At the LDA level, a neutral vacancy on the zirconium sublattice (VZr) in ZrCrGe (space group P31m, trigonal) (27-atom supercell, referenced to the pure elements) (remark: doubtful: it includes the strain energy of another functional's geometry) shows a formation energy of 4.50 eV. According to r2SCAN, Hf6C2ON3 (space group C2/m) has a volume of 12.0 Å³/atom. According to r2SCAN, Fe4Co4C(110) surface (space group I4/mmm, tetragonal) has a surface energy of 2.16 J/m2. At the r²SCAN+U+rVV10 level, KCuFe2Cl8 (space group P-3, trigonal) shows a distance to the next valence band of its spin of 0.00 eV. According to r2SCAN, Cs2RbBiF6 (space group Fm-3m, cubic) has an electrons per atom (filled shells, Cs 5p) of 6.0, a band centre from the valence band top (filled shells, Cs 5p) of -7.02 eV, an electrons per atom (filled shells, Rb 4p) of 6.0, a band centre from the valence band top (filled shells, Rb 4p) of -8.27 eV, an electrons per atom (filled shells, Bi 6s) of 1.8 and a band centre from the valence band top (filled shells, Bi 6s) of -7.13 eV. At the r²SCAN with HSE06 band edges level, Ca vacancy in CaMgP2O7 (space group P-1) shows a unpaired electrons (charge -1) of 1 and a unpaired electrons (charge -2) of 0.00. At the r²SCAN+rVV10 level, KCu2InCl6 (space group R-3, rhombohedral) shows a calculated band gap of 1.62 eV. At the HSE06 level, a nitrogen–gallium defect pair (NO–GaZr) in monoclinic zirconia (space group P2_1/c, monoclinic) shows a binding energy (positive if they attract) (Ga_Zr(-1) + N_O(+5) → Ga_Zr–N_O(+4)) of 2.66 eV, a binding energy (positive if they attract) (Ga_Zr(-1) + N_O(+4) → Ga_Zr–N_O(+3)) of 2.63 eV and a binding energy (positive if they attract) (Ga_Zr(-1) + N_O(-1) → Ga_Zr–N_O(-2)) of -0.05 eV. According to r2SCAN, CuMg(SO4)2 (space group P2_1/c, monoclinic) (temperature: 300 K) has a median free path (heat carriers) of 22 nm, a median speed (heat carriers) of 2.8 km/s and a median lifetime (heat carriers) of 8.0 ps. According to r2SCAN, Li5V2N5 (space group C2/m, monoclinic) has a volume of 9.8 Å³/atom. According to r2SCAN, B23C18N23 (space group Cm, monoclinic) has a density of 2.18 g/cm³, an energy above competing phases of 27 meV/atom, a cohesive energy of 7.04 eV/atom and a states at Fermi level of 0.04 per eV per atom. According to r2SCAN, Sc3ZrCu2 (space group P4mm, tetragonal) has a resistivity times mean free path along worst axis of 28.0 ×10⁻¹⁶ Ω m² and a spin polarisation of current of 8 %.